PdDy₂BaO₅ (P4/mbm, tetragonal), Pd-on-Ba antisite defect; r2SCAN with HSE06 band edges; zero phonon line (electron capture at charge 0): 2.61 eV; relaxation energy (electron capture at charge 0): 1.00 eV; mean phonon energy (electron capture at charge 0): 44 meV; lower bound on the Huang Rhys factor (electron capture at charge 0): 22.7; emission peak if radiative (electron capture at charge 0): 1.61 eV
Sr₃Fe₃Nb₀.₂Sb₀.₈Si₂O₁₄ (P321, trigonal), chemically disordered alloy; r2SCAN+U; mixing energy: -0.1 meV/atom; interaction parameter: -0.016 eV per shared site; net spin moment: 0.22 μB/atom; density: 4.43 g/cm³; volume above Vegard's law: 0.0 %